Li2ZrSe2S [Immm] was studied in DFT (r2SCAN), where its mean Li Bader volume equals 3.7 Å^3, its mean Zr Bader volume equals 13.1 Å^3, its mean Se Bader volume equals 34.0 Å^3 and its mean S Bader volume equals 29.8 Å^3.
Within r2SCAN+U+rVV10 shifted to the HSE06 gap, Rb2MoOCl5 [I4mm] is found to have a zero-frequency electronic refractive index of 1.86, a high-frequency dielectric constant of 3.47, a refractive index at 589 nm of 1.93, a birefringence Δn at long wavelengths of 0.036, a double refraction for 589 nm light of 0.044 and an Abbe's number of 15.
Within r2SCAN+rVV10, C3H14N2O11S2U [P-1] is found to have a principal EFG component V_zz at the U site of 104 ×10²¹ V/m² and an EFG asymmetry parameter η at the U site of 0.04.
Zr6Ti4Al3Sb3 [P-62m] was studied in DFT (r2SCAN) (remark: metallic, and in good metals electrons carry most of the heat), where its bulk/shear modulus ratio equals 1.75, its speed of sound (longitudinal) equals 5.78 km s⁻¹, its transverse elastic wave velocity v_t equals 3.29 km s⁻¹, its mean sound velocity v_m equals 3.66 km s⁻¹, its T_D equals 402 K and its glass limit of κ_lat equals 0.94 W/m-K.
Within DFT (r2SCAN), Pa2NpO6 [P-3m1] is found to have a formation enthalpy of -3.86 eV per atom.
Within DFT (r2SCAN), NbNi3 [Pmmn] is found to have a C44 of 89.2 GPa, a C55 of 68.4 GPa and a C66 of 55.6 GPa.
PtInSi [P4/nmm] was studied in DFT (r2SCAN), where its occupation n_5d per Pt atom equals 8.9, its Pt 5d-band center vs. E_F (occupied states) equals -4.61 eV, its occupation n_5s per In atom equals 1.0, its In 5s-band center vs. E_F (occupied states) equals -6.35 eV, its occupation n_5p per In atom equals 2.1 and its In 5p-band center vs. E_F (occupied states) equals -3.94 eV.
Fm-3m CeO2(110) on I-42d ZnGeAs2(110) was studied in r2SCAN+rVV10, where its separation work equals 1.37 J/m^2, its minimum atom–atom distance between film and substrate equals 1.81 angstrom and its interface dipole potential step ΔV equals -1.73 eV.